Simulation summary

Calculations on Ca₃Pt₂Au (space group P4/mmm) with MACE-MPA-0 (machine-learned potential) yield a unit-cell volume (Z = 1) of 132.6 Å³. Calculations on Ge3C (space group P3m1) with PET-OMAD-S (machine-learned potential) yield a unit-cell volume (8 atoms) of 134.6 Å³. Calculations on In₂NP (space group P3m1) with PET-MAD-S 1.6+D3(BJ) (machine-learned potential) yield a unit-cell volume (Z = 2) of 159.9 Å³ and a volume per atom of 19.99 Å³. With optB88-vdW, we obtain for In2SeS (space group P3m1) a unit-cell volume of 233.7 Å³ and a number of formula units Z of 2. With r2SCANh, we obtain for ErB₃C₃ (space group P-62m) a unit-cell volume (7 atoms) of 77.77 Å³ and a volume per atom of 11.11 Å³. Calculations on H₂CdO₂ (space group P-3m1) with PET-OMAD-S+D3(BJ) (machine-learned potential) yield a unit-cell volume (5 atoms) of 47.16 Å³ and a volume per atom of 9.431 Å³. Calculations on In₂N (space group I4₁/amd) with GGA-PBEsol yield a unit-cell volume (Z = 4) of 208.7 Å³. With r2SCAN+rVV10, we obtain for C₂H₆PONSCl₂ (space group P-1) a unit-cell volume (28 atoms) of 356.4 Å³. With HISS, we obtain for Ti5MoC3N3 (space group P3m1) a unit-cell volume (12 atoms) of 115.0 Å³. With r2SCAN+D4, we obtain for Cu2TeI6 (space group R-3) a unit-cell volume (hexagonal axes, Z = 3) of 963.7 Å³. With r²SCAN, we obtain for SrCaTi₂O₆ (space group Pmc2₁) a unit-cell volume of 232.2 Å³ and a number of atoms in the cell of 20. Calculations on Pb7S2Se2Te3 (space group C2/m) with r2SCAN0 yield a unit-cell volume of 857.8 Å³ and a number of formula units Z of 2. With PET-OMat-S (machine-learned potential), we obtain for lead(II) oxide (space group Fm-3m) a unit-cell volume (8 atoms) of 145.6 Å³. With r²SCAN, we obtain for CrTiO5 (space group Pnma) a unit-cell volume (28 atoms) of 380.2 Å³ and a volume per atom of 13.58 Å³. With vdW-DF-cx, we obtain for wurtzite aluminum arsenide (space group P6₃mc) a unit-cell volume (Z = 2) of 92.39 Å³. Calculations on Mo₄S₄Se₃Te (space group Pm) with rev-vdW-DF2 yield a unit-cell volume of 236.7 Å³ and a number of formula units Z of 1. Calculations on Cs₄NaCr₃Br₁₂ (space group Im-3m) with r2SCAN+U+rVV10 yield a unit-cell volume (Z = 2) of 1221 Å³. Calculations on Ta2Si (space group I4/mcm) with r2SCAN-L yield a unit-cell volume (12 atoms) of 192.8 Å³ and a volume per atom of 16.07 Å³. With GGA-PBEsol, we obtain for LaSc₂RhZn₂ (space group I4mm) a unit-cell volume of 475.0 Å³ and a number of atoms in the cell of 24. With r²SCAN, we obtain for Sr₂AgMg (space group P2₁/m) a unit-cell volume (Z = 2) of 284.6 Å³. With optB88-vdW, we obtain for NiAs-type manganese arsenide a unit-cell volume (Z = 2) of 63.17 Å³. Calculations on Au2Ge2BiSb (space group Pm) with BEEF-vdW yield a unit-cell volume of 145.2 Å³ and a number of formula units Z of 1. Calculations on Mg₂CdZnS₄ (space group Cm) with vdW-DF-cx yield a unit-cell volume of 368.0 Å³ and a number of formula units Z of 2. Calculations on WMo₃TeS₄Se₃ (space group Pm) with rev-vdW-DF2 yield a unit-cell volume of 238.4 Å³, a number of formula units Z of 1 and a volume per atom of 19.87 Å³.